Computed values

Ca1 H3 Ni1 (space group No. 221) was studied in PBEsol, where its phonon-limited resistivity at 300 K along the best direction equals 2.64 μΩ cm, its ratio of the highest to the lowest resistivity by direction equals 1.00, its phonon-limited resistivity at 77 K by Ziman's formula equals 0.14 μΩ cm, its rise of the phonon-limited resistivity with temperature at 300 K equals 0.762 % per K, its Drude lifetime of the electrons at 300 K equals 67.6 fs and its plasma energy in PBEsol equals 5.24 eV.